Li3Mg2OsO6 (C2/m, monoclinic), Mössbauer hyperfine parameters of 189Os by r²SCAN → Os IS (vs. 189Ir source) -0.18 mm/s
OsClF3 (P-1, triclinic), Mössbauer hyperfine parameters of 189Os by r2SCAN+rVV10 → Os IS (vs. 189Ir source) -1.05 mm/s
AgCuOsCl6 (P-31c, trigonal), Mössbauer hyperfine parameters of 189Os by r²SCAN → Os IS (vs. 189Ir source) 1.49 mm/s
Rb3OsO5 (Cmcm, orthorhombic), Mössbauer hyperfine parameters of 189Os by r²SCAN → Os IS (vs. 189Ir source) -2.25 mm/s